Within r²SCAN, FeNiPt (Amm2) (remark: metallic, and in good metals electrons carry most of the heat) is found to have a bulk modulus divided by modulus of rigidity of 2.70, a longitudinal sound velocity of 4.87 km s⁻¹, a transverse speed of sound of 2.43 km s⁻¹, an average sound velocity of 2.72 km s⁻¹, a characteristic Debye temperature Θ of 346 K and a κL,min of 0.99 W/m·K.

ScNi4Pd (F-43m) was studied in r²SCAN (remark: metallic, and in good metals electrons carry most of the heat), where its bulk modulus divided by modulus of rigidity equals 2.11, its longitudinal sound velocity equals 5.87 km s⁻¹, its transverse speed of sound equals 3.16 km s⁻¹, its average sound velocity equals 3.53 km s⁻¹, its characteristic Debye temperature Θ equals 451 K and its κL,min equals 1.3 W/m·K.

Within r²SCAN+rVV10, Rb2CoS2 (Ibam) is found to have a bulk modulus divided by modulus of rigidity of 2.94, a longitudinal sound velocity of 3.45 km s⁻¹, a transverse speed of sound of 1.67 km s⁻¹, an average sound velocity of 1.87 km s⁻¹, a characteristic Debye temperature Θ of 185 K and a κL,min of 0.41 W/m·K.

Ba2Zn3Al5 (Ibam) was studied in r²SCAN (remark: metallic, and in good metals electrons carry most of the heat), where its bulk modulus divided by modulus of rigidity equals 1.43, its longitudinal sound velocity equals 4.85 km s⁻¹, its transverse speed of sound equals 2.92 km s⁻¹, its average sound velocity equals 3.23 km s⁻¹, its characteristic Debye temperature Θ equals 340 K and its κL,min equals 0.74 W/m·K.

NbCuAuZn (P4mm) was studied in r²SCAN (remark: metallic, and in good metals electrons carry most of the heat), where its bulk modulus divided by modulus of rigidity equals 3.56, its longitudinal sound velocity equals 4.33 km s⁻¹, its transverse speed of sound equals 1.96 km s⁻¹, its average sound velocity equals 2.21 km s⁻¹, its characteristic Debye temperature Θ equals 266 K and its κL,min equals 0.75 W/m·K.

Within r²SCAN, La2CoGe2 (C2/m) (remark: metallic, and in good metals electrons carry most of the heat) is found to have a bulk modulus divided by modulus of rigidity of 1.63, a longitudinal sound velocity of 4.25 km s⁻¹, a transverse speed of sound of 2.47 km s⁻¹, an average sound velocity of 2.74 km s⁻¹, a characteristic Debye temperature Θ of 283 K and a κL,min of 0.62 W/m·K.

Within r²SCAN, Ta6MoPt (I4/mmm) (remark: metallic, and in good metals electrons carry most of the heat) is found to have a bulk modulus divided by modulus of rigidity of 2.50, a longitudinal sound velocity of 4.61 km s⁻¹, a transverse speed of sound of 2.36 km s⁻¹, an average sound velocity of 2.64 km s⁻¹, a characteristic Debye temperature Θ of 304 K and a κL,min of 0.78 W/m·K.

Ta2V3P2 (C2/m) was studied in r²SCAN (remark: metallic, and in good metals electrons carry most of the heat), where its bulk modulus divided by modulus of rigidity equals 2.31, its longitudinal sound velocity equals 6.05 km s⁻¹, its transverse speed of sound equals 3.17 km s⁻¹, its average sound velocity equals 3.55 km s⁻¹, its characteristic Debye temperature Θ equals 438 K and its κL,min equals 1.2 W/m·K.

Within r²SCAN, La2ScPt7P3 (I-4m2) (remark: metallic, and in good metals electrons carry most of the heat) is found to have a bulk modulus divided by modulus of rigidity of 2.79, a longitudinal sound velocity of 4.41 km s⁻¹, a transverse speed of sound of 2.17 km s⁻¹, an average sound velocity of 2.44 km s⁻¹, a characteristic Debye temperature Θ of 278 K and a κL,min of 0.71 W/m·K.

Within r²SCAN, La4Ge2Te (I-42d) (remark: metallic, and in good metals electrons carry most of the heat) is found to have a bulk modulus divided by modulus of rigidity of 1.75, a longitudinal sound velocity of 3.60 km s⁻¹, a transverse speed of sound of 2.05 km s⁻¹, an average sound velocity of 2.28 km s⁻¹, a characteristic Debye temperature Θ of 217 K and a κL,min of 0.44 W/m·K.

Within r²SCAN, Sc3AuIn2 (P4/mmm) (remark: metallic, and in good metals electrons carry most of the heat) is found to have a bulk modulus divided by modulus of rigidity of 2.09, a longitudinal sound velocity of 4.28 km s⁻¹, a transverse speed of sound of 2.31 km s⁻¹, an average sound velocity of 2.58 km s⁻¹, a characteristic Debye temperature Θ of 277 K and a κL,min of 0.64 W/m·K.

Within r²SCAN, ZnAu2F12 (C2/c) is found to have a bulk modulus divided by modulus of rigidity of 1.91, a longitudinal sound velocity of 2.97 km s⁻¹, a transverse speed of sound of 1.65 km s⁻¹, an average sound velocity of 1.84 km s⁻¹, a characteristic Debye temperature Θ of 232 K and a κL,min of 0.63 W/m·K.

Within r²SCAN, BaLa4In5 (P4/mmm) (remark: metallic, and in good metals electrons carry most of the heat) is found to have a bulk modulus divided by modulus of rigidity of 2.28, a longitudinal sound velocity of 3.29 km s⁻¹, a transverse speed of sound of 1.73 km s⁻¹, an average sound velocity of 1.94 km s⁻¹, a characteristic Debye temperature Θ of 181 K and a κL,min of 0.37 W/m·K.

NbV6Mo2 (C2/m) was studied in r²SCAN (remark: metallic, and in good metals electrons carry most of the heat), where its bulk modulus divided by modulus of rigidity equals 3.92, its longitudinal sound velocity equals 5.80 km s⁻¹, its transverse speed of sound equals 2.53 km s⁻¹, its average sound velocity equals 2.85 km s⁻¹, its characteristic Debye temperature Θ equals 350 K and its κL,min equals 1.0 W/m·K.

Within r²SCAN, MnNi3 (R-3m) (remark: metallic, and in good metals electrons carry most of the heat) is found to have a bulk modulus divided by modulus of rigidity of 2.05, a longitudinal sound velocity of 6.00 km s⁻¹, a transverse speed of sound of 3.26 km s⁻¹, an average sound velocity of 3.64 km s⁻¹, a characteristic Debye temperature Θ of 484 K and a κL,min of 1.4 W/m·K.

Within r²SCAN, RbNbO3 (rubidium niobate) (P-1) is found to have a bulk modulus divided by modulus of rigidity of 2.07, a longitudinal sound velocity of 4.14 km s⁻¹, a transverse speed of sound of 2.24 km s⁻¹, an average sound velocity of 2.50 km s⁻¹, a characteristic Debye temperature Θ of 287 K and a κL,min of 0.71 W/m·K.

RuGe (Pm-3m) was studied in r²SCAN (remark: metallic, and in good metals electrons carry most of the heat), where its bulk modulus divided by modulus of rigidity equals 2.92, its longitudinal sound velocity equals 5.68 km s⁻¹, its transverse speed of sound equals 2.75 km s⁻¹, its average sound velocity equals 3.09 km s⁻¹, its characteristic Debye temperature Θ equals 385 K and its κL,min equals 1.1 W/m·K.

Within r²SCAN+U, KCr(SO4)2 (potassium chromium(III) sulfate) (P-3) is found to have a bulk modulus divided by modulus of rigidity of 1.08, a longitudinal sound velocity of 4.78 km s⁻¹, a transverse speed of sound of 3.08 km s⁻¹, an average sound velocity of 3.38 km s⁻¹, a characteristic Debye temperature Θ of 426 K and a κL,min of 1.1 W/m·K.

Sc2VPt9 (P4/mmm) was studied in r²SCAN (remark: metallic, and in good metals electrons carry most of the heat), where its bulk modulus divided by modulus of rigidity equals 2.23, its longitudinal sound velocity equals 4.65 km s⁻¹, its transverse speed of sound equals 2.46 km s⁻¹, its average sound velocity equals 2.75 km s⁻¹, its characteristic Debye temperature Θ equals 329 K and its κL,min equals 0.86 W/m·K.

Within r²SCAN, Fe4IrAl5 (Pmmm) (remark: metallic, and in good metals electrons carry most of the heat) is found to have a bulk modulus divided by modulus of rigidity of 1.65, a longitudinal sound velocity of 6.07 km s⁻¹, a transverse speed of sound of 3.51 km s⁻¹, an average sound velocity of 3.90 km s⁻¹, a characteristic Debye temperature Θ of 499 K and a κL,min of 1.3 W/m·K.

Within r²SCAN, BiFeOTe2 (P1) (remark: metallic, and in good metals electrons carry most of the heat) is found to have a bulk modulus divided by modulus of rigidity of 1.74, a longitudinal sound velocity of 2.60 km s⁻¹, a transverse speed of sound of 1.48 km s⁻¹, an average sound velocity of 1.65 km s⁻¹, a characteristic Debye temperature Θ of 172 K and a κL,min of 0.38 W/m·K.

Within r²SCAN, SrCa3Ni (Pm-3m) (remark: metallic, and in good metals electrons carry most of the heat) is found to have a bulk modulus divided by modulus of rigidity of 1.74, a longitudinal sound velocity of 4.17 km s⁻¹, a transverse speed of sound of 2.38 km s⁻¹, an average sound velocity of 2.64 km s⁻¹, a characteristic Debye temperature Θ of 238 K and a κL,min of 0.45 W/m·K.

Within r²SCAN, La11Cu4Si6 (C2/m) (remark: metallic, and in good metals electrons carry most of the heat) is found to have a bulk modulus divided by modulus of rigidity of 2.06, a longitudinal sound velocity of 4.03 km s⁻¹, a transverse speed of sound of 2.19 km s⁻¹, an average sound velocity of 2.44 km s⁻¹, a characteristic Debye temperature Θ of 244 K and a κL,min of 0.53 W/m·K.

Sc2Zr2SbAs (I4mm) was studied in r²SCAN (remark: metallic, and in good metals electrons carry most of the heat), where its bulk modulus divided by modulus of rigidity equals 2.00, its longitudinal sound velocity equals 5.06 km s⁻¹, its transverse speed of sound equals 2.77 km s⁻¹, its average sound velocity equals 3.09 km s⁻¹, its characteristic Debye temperature Θ equals 331 K and its κL,min equals 0.76 W/m·K.

Hf3AuN (Pm-3m) was studied in r²SCAN (remark: metallic, and in good metals electrons carry most of the heat), where its bulk modulus divided by modulus of rigidity equals 2.00, its longitudinal sound velocity equals 4.60 km s⁻¹, its transverse speed of sound equals 2.52 km s⁻¹, its average sound velocity equals 2.81 km s⁻¹, its characteristic Debye temperature Θ equals 326 K and its κL,min equals 0.81 W/m·K.

Ag3MnPd3O8 (C2/m) was studied in r²SCAN, where its bulk modulus divided by modulus of rigidity equals 3.61, its longitudinal sound velocity equals 4.27 km s⁻¹, its transverse speed of sound equals 1.92 km s⁻¹, its average sound velocity equals 2.17 km s⁻¹, its characteristic Debye temperature Θ equals 270 K and its κL,min equals 0.79 W/m·K.

MgIrPdGa (Pmmm) was studied in r²SCAN (remark: metallic, and in good metals electrons carry most of the heat), where its bulk modulus divided by modulus of rigidity equals 3.42, its longitudinal sound velocity equals 4.57 km s⁻¹, its transverse speed of sound equals 2.10 km s⁻¹, its average sound velocity equals 2.36 km s⁻¹, its characteristic Debye temperature Θ equals 289 K and its κL,min equals 0.82 W/m·K.

Within r²SCAN+U+rVV10, CsMo3Br3Cl4 (P-31c) is found to have a bulk modulus divided by modulus of rigidity of 2.22, a longitudinal sound velocity of 2.38 km s⁻¹, a transverse speed of sound of 1.26 km s⁻¹, an average sound velocity of 1.41 km s⁻¹, a characteristic Debye temperature Θ of 137 K and a κL,min of 0.29 W/m·K.

Ca3Ag4Ga2 (C2/m) was studied in r²SCAN (remark: metallic, and in good metals electrons carry most of the heat), where its bulk modulus divided by modulus of rigidity equals 2.43, its longitudinal sound velocity equals 3.82 km s⁻¹, its transverse speed of sound equals 1.97 km s⁻¹, its average sound velocity equals 2.21 km s⁻¹, its characteristic Debye temperature Θ equals 232 K and its κL,min equals 0.54 W/m·K.

Within r²SCAN+rVV10, C7H3NO4Zn (Pna21) is found to have a bulk modulus divided by modulus of rigidity of 2.48, a longitudinal sound velocity of 4.47 km s⁻¹, a transverse speed of sound of 2.29 km s⁻¹, an average sound velocity of 2.57 km s⁻¹, a characteristic Debye temperature Θ of 346 K and a κL,min of 1.0 W/m·K.

MgIrSn4 (I4/mcm) was studied in r²SCAN (remark: metallic, and in good metals electrons carry most of the heat), where its bulk modulus divided by modulus of rigidity equals 4.20, its longitudinal sound velocity equals 3.35 km s⁻¹, its transverse speed of sound equals 1.43 km s⁻¹, its average sound velocity equals 1.61 km s⁻¹, its characteristic Debye temperature Θ equals 170 K and its κL,min equals 0.44 W/m·K.

Within r²SCAN, ScZr4In (Cmmm) (remark: metallic, and in good metals electrons carry most of the heat) is found to have a bulk modulus divided by modulus of rigidity of 2.62, a longitudinal sound velocity of 4.46 km s⁻¹, a transverse speed of sound of 2.25 km s⁻¹, an average sound velocity of 2.52 km s⁻¹, a characteristic Debye temperature Θ of 264 K and a κL,min of 0.62 W/m·K.